When In4Al4P3As5 in Cm is calculated with r2SCAN+D3(BJ)-ATM, the unit cell volume is 774.9 Å³ and the number of atoms in the cell is 32. We ran PBEsol on TaTiSb in P4/nmm and found that its volume of the conventional unit cell is 110.1 Å³ and its number of atoms in the cell is 6. We ran r2SCAN on NbWCN in Pmm2 and found that its unit-cell volume is 43.09 Å³ and its number of atoms in the cell is 4. When ZrW2MoSi4 in C2/m is calculated with MACE-MPA-0 (machine-learned potential) (remark: doubtful: it relaxed to a cell whose proportions differ from the given one's by over 8%), the conventional cell volume is 250.4 Å³ and the number of formula units Z is 2. When rhombohedral EuOF is calculated with PBEsol, the conventional cell volume (hexagonal axes) is 249.0 Å³, the number of formula units Z is 6 and the volume per atom is 13.83 Å³. We ran PBEsol on CaV2O6 in C2/m and found that its unit cell volume (18 atoms) is 218.2 Å³. We ran MS-PBEl on HfPd2In in P4/mmm and found that its unit-cell volume (Z = 1) is 71.78 Å³. When GaAl2H9 in P-3m1 is calculated with PET-MAD-S 1.6 (machine-learned potential), the cell volume V (12 atoms) is 119.7 Å³. We ran r2SCAN on Ta2V3Ni in R-3m and found that its unit cell volume (hexagonal axes, 18 atoms) is 258.3 Å³. When K3LuV2O8 in P-3m1 is calculated with PBE+U, the unit cell volume (Z = 1) is 233.9 Å³. We ran PET-OMat-S (machine-learned potential) on TaVC2 in P-6m2 and found that its unit cell volume is 40.45 Å³ and its number of atoms in the cell is 4. When MgCdHg2Te4 in Pmm2 is calculated with PBE, the conventional cell volume is 287.1 Å³ and the number of formula units Z is 1. We ran PBEsol on perovskite KMgF3 in Pm-3m and found that its conventional cell volume (Z = 1) is 63.44 Å³ and its volume per atom is 12.69 Å³. We ran PET-OMAD-S (machine-learned potential) on MgZnAl in Cmcm and found that its unit-cell volume (12 atoms) is 212.2 Å³ and its volume per atom is 17.68 Å³. We ran r2SCAN on NiCu2Zn in P4/mmm and found that its cell volume V (4 atoms) is 46.00 Å³ and its volume per atom is 11.50 Å³. We ran HSE06 on BaTbCuSeS2 in Pnma and found that its conventional cell volume is 578.2 Å³ and its number of formula units Z is 4. We ran r2SCAN on YRh6P4 in P-6 and found that its volume of the unit cell is 157.4 Å³, its number of formula units Z is 1 and its volume per atom is 14.31 Å³. When AuPbBi in F-43m is calculated with MS0, the unit cell volume is 331.2 Å³, the number of formula units Z is 4 and the volume per atom is 27.60 Å³. When Ti2N in P63mc is calculated with r2SCAN, the conventional cell volume (6 atoms) is 74.40 Å³. When Sc3Al2N5 in Immm is calculated with PET-OMat-S (machine-learned potential), the volume of the conventional unit cell is 207.0 Å³ and the number of atoms in the cell is 20. When RbZn5 in P6/mmm is calculated with BEEF-vdW, the unit-cell volume (6 atoms) is 136.6 Å³ and the volume per atom is 22.77 Å³. When SrYAgS3 in Cmcm is calculated with r2SCAN, the volume of the unit cell is 554.0 Å³, the number of atoms in the cell is 24 and the volume per atom is 23.08 Å³. We ran r2SCAN on HfNiC in P-62m and found that its unit-cell volume is 99.99 Å³ and its number of formula units Z is 3. When YPt6Cu6 in Immm is calculated with r2SCAN, the unit cell volume is 373.9 Å³ and the number of atoms in the cell is 26. We ran rev-vdW-DF2 on Ge4SSe3 in Pmc21 and found that its unit cell volume is 365.4 Å³ and its number of formula units Z is 2. When NiAg in R-3m is calculated with EAM (force field), the cell volume V (hexagonal axes) is 87.31 Å³ and the number of formula units Z is 3. When BeSiN2 in P-4m2 is calculated with r2SCAN, the unit cell volume (Z = 1) is 33.12 Å³ and the volume per atom is 8.280 Å³. When YSc2InN4 in I4/mmm is calculated with PBE, the unit cell volume is 206.3 Å³ and the number of formula units Z is 2. When tetragonal chalcocite (Cu2S) is calculated with r2SCAN, the unit cell volume is 174.4 Å³ and the number of formula units Z is 4. When NaYbP2O7 in P21/c is calculated with r2SCAN, the unit-cell volume (Z = 4) is 601.5 Å³. When LaAcMo2N6 in Pmc21 is calculated with r2SCAN+D4, the volume of the conventional unit cell (20 atoms) is 266.2 Å³. We ran PBEsol on RuPt4Ni3 in I4/mmm and found that its volume of the unit cell (Z = 2) is 210.7 Å³.